Calculated properties

Calculations on Fe$_{3}$Al$_{4}$ (space group C2/m, monoclinic) with DFT-PBEsol yield a total magnetic moment per atom of 0.68 μ_B/atom.

Calculations on Ag$_{2}$Fe$_{2}$ZrO$_{5}$ (space group P1, triclinic) with r²SCAN+U (remark: the magnetic order is undecided) yield a total magnetic moment per atom of 0.40 μ_B/atom.

Calculations on CrMn$_{2}$Ga (space group P4/mmm, tetragonal) with DFT-PBEsol (remark: doubtful) yield a total magnetic moment per atom of 0.20 μ_B/atom.

Calculations on cubic double perovskite Ba$_{2}$ScOsO$_{6}$ with DFT (r2SCAN) yield a total magnetic moment per atom of 0.00 μ_B/atom.

Calculations on BaSr2Y2Cu2PtO10 (space group Cm) with DFT (r2SCAN) yield a total magnetic moment per atom of 0.00 μ_B/atom.

Calculations on TiNi2Pd3 (space group Cmmm) with DFT (r2SCAN) yield a total magnetic moment per atom of 0.15 μ_B/atom.

With DFT (r2SCAN), we obtain for Cu$_{4}$HgZnSi$_{2}$S$_{8}$ (space group P-42m, tetragonal) a total magnetic moment per atom of 0.00 μ_B/atom.

Calculations on Fe$_{5}$Ga$_{2}$Si (space group I4/mmm, tetragonal) with DFT (r2SCAN) yield a total magnetic moment per atom of 1.20 μ_B/atom.